First-principles data

DFT (r2SCAN) run on ScGeSe (100) (P4/nmm), 9.2-Å-thick slab finished: DOS within ~0.2 eV of EF = 0.397 states/eV per atom
DFT (r2SCAN) run on PtCoGeSi (Pmc2₁), shear strain of +1.8% between the [001] and [100] directions finished: DOS within ~0.2 eV of EF = 0.199 states/eV per atom, E_strained − E_unstrained = 1.487 meV per atom, σ_shear = 1.925 GPa
DFT (r2SCAN) run on YMgAl (Imma), on the lattice of CaMgAl finished: DOS within ~0.2 eV of EF = 0.744 states/eV per atom, free-carrier plasma energy averaged over all directions = 4.028 eV, orientation-averaged ρλ product = 15.05 10⁻¹⁶ Ω m²
DFT (PBEsol) run on SnInAu₂Ba (110) (P4/nmm), 9.8-Å-thick slab finished: DOS within ~0.2 eV of EF = 0.494 states/eV per atom
MS-B86bl run on Ga₂TiZn (P4/mmm), in the MgTiGa₂ lattice finished: DOS within ~0.2 eV of EF = 0.344 states/eV per atom, mean Fermi speed = 6.250 10⁵ m/s
DFT (r2SCAN) run on Hf2TaAu (P4/mmm) finished: DOS within ~0.2 eV of EF = 0.824 states/eV per atom, mean Fermi speed = 4.236 10⁵ m/s, free-carrier plasma energy averaged over all directions = 4.917 eV, intraband plasma energy for polarisation parallel to the basal plane = 5.433 eV, free-carrier plasma energy in the c direction = 3.672 eV, c-axis resistivity–mean free path product = 15.64 10⁻¹⁶ Ω m²
DFT (PBEsol) run on Ni₃Pt₃Co, slab model of the (010) surface, around 7 Å in thickness, indices relative to the ordered structure's axes finished: DOS within ~0.2 eV of EF = 1.423 states/eV per atom, DOS spin polarization near EF = -59.15 %, largest atomic spin magnetic moment = 1.987 μ_B
optB88-vdW run on MnPt4Co5 (P4/m) finished: DOS within ~0.2 eV of EF = 1.441 states/eV per atom, DOS spin polarization near EF = -34.54 %, largest atomic spin magnetic moment = 2.947 μ_B
hybrid DFT (HSE06) run on SnNiAu₂ (R3m) finished: DOS within ~0.2 eV of EF = 0.379 states/eV per atom, mean Fermi speed = 8.666 10⁵ m/s
DFT (PBEsol) run on Pt₃CoFe₄ (100) (I4/mmm), 5.6-Å-thick slab finished: DOS within ~0.2 eV of EF = 1.111 states/eV per atom, DOS spin polarization near EF = -59.29 %, largest atomic spin magnetic moment = 3.086 μ_B
optB88-vdW run on HfTaN2 (P-3m1) finished: DOS within ~0.2 eV of EF = 0.420 states/eV per atom, mean Fermi speed = 4.733 10⁵ m/s
DFT-LDA run on ZnHg₂Sb₂ (P3m1), under biaxial strain of +1% in the (0001) plane finished: DOS within ~0.2 eV of EF = 0.442 states/eV per atom